## Li4AmZrN4 (P-3m1)
r2SCAN results
net magnetic moment: 5.0 μB/formula unit

## YFeF$_6$ (Fm$\bar{3}$m)
LDA+U results
remark: other calculations of this phase find no net moment
total spin moment: 5.00 μB per formula unit

## KRhO2 (P63/mmc)
r2SCAN results
total spin moment per formula unit: 0.00 μB

## Mn$_2$PdZn (P4/mmm)
PBE results
magnetic moment: 0.00 μB per formula unit

## VBO$_4$ (I$\bar{4}$)
r2SCAN results
total magnetic moment: 0.00 μB per formula unit

## WMo$_2$Co$_2$ (I4mm)
HSE12 results
remark: another spin order may be lower
total magnetic moment: 2.43 μB/formula unit

## bismuth cobaltite (BiCoO$_3$) (P2$_1$/m)
r2SCAN+U results
magnetic moment per formula unit: 0.00 μB

## GeSF2 (I-4m2)
r2SCAN+D4 results
net magnetic moment: 0.00 μB per formula unit

## Fe4Co6Pd5Pt (P-1)
vdW-DF2 results
remark: another spin order may be lower
magnetic moment: 23.41 μB per formula unit

## MgCoNi (Imma)
r2SCAN results
net moment: 2.08 μB per formula unit

## Hf2TiO5 (P1)
r2SCAN+U results
net moment per formula unit: 0.00 μB

## Nb$_3$Be$_3$B (Cmcm)
r2SCAN results
total magnetic moment per formula unit: 0.00 μB